| Compound | Symmetry | Method | Remark | M_tot per f.u. [μ_B] |
|---|---|---|---|---|
| marokite (CaMn2O4) | - | LAK | in its own antiferromagnetic order | 0.00 |
| tetragonal WCo3PtNi3 | P-4m2, No. 115 | GGA-PBEsol | another spin order may be lower | 3.24 |